First-principles data

[DFT-r2SCAN] orthorhombic CaPtPb (space group Pnma): shear modulus = 20.7 GPa, Young's modulus = 56.8 GPa, Poisson ratio = 0.37, density = 10.4 g/cm³, hydrostatic bulk modulus = 70.0 GPa, universal anisotropy index = 0.62
[DFT-PBEsol] rhombohedral LuAuSSe (space group R-3m): shear modulus (Hill average) = 13.35 GPa, Young's modulus (Hill average) = 37.75 GPa, elastic constant C11 = 87.18 GPa, elastic constant C12 = 75.97 GPa, elastic constant C13 = 57.00 GPa
[DFT-r2SCAN] Fe2Co2Al (space group I4/mmm): net magnetic moment = 1.63 μB per atom
[PBEsol+SOC] hexagonal IrSb (space group P6_3/mmc): plasma energy = 6.2 eV, root mean square Fermi speed = 0.75 ×10⁶ m/s, coupling weighted logarithmic mean phonon energy = 7.8 meV, coupling weighted root mean square phonon energy = 10 meV, lambda times mean square phonon energy = 100 meV², phonon energy below which half of lambda lies = 6.8 meV
[SCAN] orthorhombic HgCdSBr (space group Cmmm): formation energy = -0.32 eV per atom
[DFT-r2SCAN] orthorhombic TbRuB2 (space group Pnma): elastic constant (C44) = 134 GPa, elastic constant (C55) = 118 GPa, elastic constant (C66) = 95.5 GPa
[r2SCAN+rVV10 with HSE06 band edges] tetragonal CsNaTe (space group P4/nmm), Te_i, at the allowed chemical potentials that minimize its formation energy (remark: further charges may be stable): formation energy with Fermi level at valence band top (charge 0) = 1.14 eV, formation energy with Fermi level at valence band top (charge -1) = 3.45 eV, formation energy with Fermi level at valence band top (charge -2) = 5.66 eV
[r2SCAN+rVV10] triclinic In2(C2O4)(SeO3)2·4H2O (space group P-1) (remark: without LO-TO splitting): highest zone-center phonon frequency = 3710 cm⁻¹
[r2SCAN with HSE06 band edges] monoclinic Ba6Sc2Al4O15 (space group P2/c), Si_Al, Wyckoff position 4g (0.22, 0.26, 0.77), chemical potential limit giving the lowest defect formation energy: formation energy with Fermi level at valence band top (charge +1) = -3.42 eV
[r2SCAN+U shifted to the HSE06 gap] NaTl2V3F12 (space group R-3m): refractive index at long wavelengths = 1.60, electronic permittivity = 2.54, refractive index at 589 nm = 1.62, birefringence at long wavelengths = 0.039, birefringence at 589 nm = 0.036, Abbe number = 36
[DFT (LDA)] tetragonal FrRbK2OI2 (space group I4mm) (remark: doubtful): mean electronic relative permittivity = 3.218, long-wavelength refractive index (mean over directions) = 1.794
[DFT-r2SCAN] triclinic MgHfGe3O9 (space group P-1): bulk modulus = 211 GPa